Calculated properties

| Formula | Space group | Method | Remark | Result |
|---|---|---|---|---|
| V3Nb3O8 | P2_1, #4 | r2SCAN+U | - | total magnetic moment per formula unit 0.00 μB |
| V2Mn7Rh2Ir8 | Immm | r2SCAN meta-GGA | - | total spin moment 0.00 μB/formula unit |
| Ru2SiS4 | Fd-3m, #227 | r2SCAN meta-GGA | - | total spin moment 0.00 μB/formula unit |
| WIn4O5 | P4/nmm, #129 | r2SCAN meta-GGA | - | net moment per formula unit 0.00 μB |
| WCuRbS4 | I-4, #82 | r2SCAN meta-GGA | - | magnetic moment 0.00 μB/formula unit |
| α-magnesium sulfate | - | r2SCAN+rVV10 | - | total magnetic moment per formula unit 0.00 μB |
| LiK3SiO4 | P2_1/c, #14 | r2SCAN meta-GGA | - | magnetic moment 0.00 μB/formula unit |
| sodium tin bromide | R3c, #161 | r2SCAN+rVV10 | - | total spin moment 0.00 μB per formula unit |
| PaCF | P6_3mc, #186 | r2SCAN meta-GGA | - | total magnetic moment per formula unit 0.00 μB |
| Cu2Sb-type MnAlGe | P4/nmm | DFT (PBEsol) | - | total spin moment 1.7 μB/formula unit |
| MnFeSe3 | Cmc2_1, #36 | r2SCAN meta-GGA | another spin order may be lower | net moment 3.31 μB/formula unit |
| Nb2CsO4 | Pmmn, #59 | r2SCAN meta-GGA | - | total magnetic moment 0.00 μB per formula unit |
| Ni2CoGe | P4/mmm, #123 | AM05 | other calculations of this phase find no net moment | net moment 0.61 μB/formula unit |
| AlGa2Pt2 | P3m1, #156 | r2SCAN meta-GGA | - | net magnetic moment 0.00 μB per formula unit |
| CoCuLa2O6 | P2_1/c, #14 | r2SCAN+U | - | total magnetic moment per formula unit 2.0 μB |
| Na4NpO11C3 | Cc, #9 | r2SCAN+U | - | total spin moment per formula unit 1.00 μB |
| SnAl2Mn3 | Cmmm, #65 | DFT-LDA | another spin order may be lower | total magnetization 7.22 μB per formula unit |
| Al5Fe2Ge3 | R-3m, #166 | r2SCAN meta-GGA | - | magnetic moment per formula unit 4.63 μB |
| Cd5B3O9Cl | Cm, #8 | r2SCAN meta-GGA | - | magnetic moment 0.00 μB per formula unit |
| Ni3PtCuCo2 | P-1, #2 | HSE06 hybrid DFT | another spin order may be lower | net moment 6.86 μB/formula unit |
| RhScGe | Pnma, #62 | r2SCAN+rVV10 | - | total spin moment 0.00 μB/formula unit |
| NdOI | P4/nmm, #129 | mBEEF | other calculations of this phase find no net moment | magnetic moment 3.0 μB per formula unit |
| Fe12LaB6 | R-3m, #166 | r2SCAN meta-GGA | - | total spin moment per formula unit 25.76 μB |
| Cr5W4 | I4/mmm, #139 | r2SCAN meta-GGA | - | total magnetic moment per formula unit 0.00 μB |
| double perovskite ReCoBa2O6 | - | DFT (PBE) | - | magnetic moment 2.01 μB per formula unit |
| Mn2Sr3O5Cl2 | I4/mmm, #139 | r2SCAN+U | - | magnetic moment per formula unit 8.00 μB |
| MgSr2PoO6 | P2_1/c, #14 | r2SCAN meta-GGA | - | total spin moment 0.00 μB/formula unit |
| Au2FeSb | I4/mmm, #139 | DFT (PBEsol) | not the ground state | total spin moment per formula unit 2.77 μB |
| Ca4Si3B21 | Cmmm, #65 | r2SCAN meta-GGA | - | total magnetic moment per formula unit 0.00 μB |
| SnMn2ZnO6 | R3, #146 | r2SCAN meta-GGA | - | net magnetic moment 8.0 μB/formula unit |
| ZnCuNiLiSb2 | I2_12_12_1, #24 | r2SCAN+rVV10 | - | net moment 0.00 μB/formula unit |
| V3HfOF17 | Pc, #7 | r2SCAN+U+rVV10 | - | total magnetic moment per formula unit 0.00 μB |